Compound & Symmetry & Method & Remark & Total magnetic moment [μB per formula unit] \\
\hline
O6ScSr3V & C2/c & PBE+U & another spin order may be lower & 2.00 \\
Se5TaV & I4mm & PBE & another spin order may be lower & 0.85 \\
BiCs3Pd & Cmcm & r2SCAN+rVV10 & - & 0.00 \\
Ag3Mg5Sb & P6_3/mcm & r2SCAN & - & 0.00 \\
anti-ThCr2Si2-type BiGd2O2 & - & r2SCAN & other calculations of this phase find no net moment & 13.99 \\
LiErSn & P63mc & r2SCAN & 4f moments left out & 0.00 \\
Ba2CuSi2O7 & P-421m & PBEsol & other calculations of this phase find no net moment & 1.00 \\
zinc-blende GaAs & F-43m & r2SCANh & - & 0.00 \\
Ag2BaSe4Ti & P2/c & r2SCAN & - & 0.00 \\
Mn3NSn & P-4m2 & PBE+U & - & 0.00 \\
N2Nb3 & P6_3/mcm & r2SCAN & - & 0.00 \\
O3SnTi & I4/m & r2SCAN & - & 0.00 \\
As2Cs2GaLi & Pmma & HSE06+D3 & - & 0.00 \\
TiFeSi & Pnma & PBEsol & - & 0.00 \\
As2O3 (arsenic trioxide) & Cc & r2SCAN & - & 0.00 \\
TaSbO4 & Pna21 & HSE06 & - & 0.00 \\
C8GeSi7 & P6_3mc & HSE06 & - & 0.00 \\
AlCo4InO7 & P6_3/mmc & PBE+U & - & 0.00 \\
EuMnO3 & Pnma & vdW-DF-cx & - & 3.18 \\
Ru4NiAu & P4/mmm & AM05+SOC & doubtful & 0.39 \\
CuPSe2 & C2/c & r2SCAN+rVV10 & - & 0.00 \\
MnCoZn4 & P4/mmm & WC & another spin order may be lower & 2.51 \\
AsGeH & P3m1 & HSE06+D3 & - & 0.00 \\
As4MoNb4 & I4/m & PBEsol & - & 0.00 \\
CuO5Si2 & P2/m & r2SCAN+U+rVV10 & the magnetic order is undecided & 1.00 \\
Zr3Zn3O & Fd-3m & PBEsol & - & 0.00 \\
Al8CoNiPt2Ru4 & I4/mmm & LDA & - & 0.37 \\
N3YZr2 & I4/mmm & r2SCAN & - & 0.00 \\
Co3TeO6 (tricobalt tellurate) & R3 & r2SCAN+U & the magnetic order is undecided & 0.00 \\
NiO4PbZn & Imma & r2SCAN+U & - & 0.00 \\
K2C3O3N3H (dipotassium cyanurate) & Cmcm & r2SCAN & - & 0.00 \\
Heusler GeMnRh2 & - & HSEsol & - & 5.06 \\